Calculated properties

According to HSE, AuGeAs2 (space group C2/m, monoclinic) (at 5 GPa) (remark: without LO-TO splitting) has a top zone-centre optical mode of 264 cm^-1.
At the r²SCAN level, an atomically thin sheet of SnMgSSe (+1.5% biaxial strain in its plane) (remark: without LO-TO splitting) shows a top zone-centre optical mode of 418 cm^-1.
According to r²SCAN, Pu2O2S (plutonium(III) oxysulfide) (space group P-3m1, trigonal) (+2.4% uniaxial strain along [0001], other dimensions held) (remark: without LO-TO splitting) has a top zone-centre optical mode of 393 cm^-1.
At the r²SCAN+U level, K3VF6 (space group C2/m) (remark: has imaginary modes; without LO-TO splitting) shows a top zone-centre optical mode of 526 cm^-1.
According to r²SCAN, Sr2SeH2 (space group I4/mmm, tetragonal) (on the lattice of Sr2TeH2) (remark: without LO-TO splitting) has a top zone-centre optical mode of 878 cm^-1.
At the GGA-PBEsol level, Zr3Ir2RhIn3 (space group P-62m, hexagonal) (remark: without LO-TO splitting) shows a top zone-centre optical mode of 221 cm^-1.
According to GGA-PBEsol, CsLuRuH6 (space group F-43m) (remark: without LO-TO splitting) has a top zone-centre optical mode of 1734 cm^-1.
At the r²SCAN+U level, Sr2NiZrO6 (space group Fm-3m, cubic) (remark: has imaginary modes; without LO-TO splitting) shows a top zone-centre optical mode of 806 cm^-1.
At the r²SCAN+rVV10 level, Pb(AsF6)F (space group P-1, triclinic) (remark: without LO-TO splitting) shows a top zone-centre optical mode of 696 cm^-1.
At the r²SCAN+U level, Mn2(HPO3)F2 (space group Pnma) (remark: without LO-TO splitting) shows a top zone-centre optical mode of 2546 cm^-1.
According to PET-OMat-S (machine-learned potential), SrGa2Si2 (space group P-3m1) (remark: without LO-TO splitting) has a top zone-centre optical mode of 275 cm^-1.
According to r²SCAN+U, BaMoO3 (space group Cm, monoclinic) (remark: has imaginary modes; without LO-TO splitting) has a top zone-centre optical mode of 669 cm^-1.
According to GGA-PBEsol, AlB2P2Sb (space group P3m1, trigonal) (on the lattice of GaB2P2Sb) (remark: without LO-TO splitting) has a top zone-centre optical mode of 717 cm^-1.
According to r²SCAN, InYO2 (space group R-3m, rhombohedral) (remark: without LO-TO splitting) has a top zone-centre optical mode of 568 cm^-1.
According to GGA-PBEsol, YScIn2N4 (space group Pmm2, orthorhombic) (remark: without LO-TO splitting) has a top zone-centre optical mode of 579 cm^-1.
According to MACE-MPA-0 (machine-learned potential), RbCeS2 (space group R-3m, rhombohedral) (-1.2% uniaxial strain along [1-100]) (remark: without LO-TO splitting) has a top zone-centre optical mode of 232 cm^-1.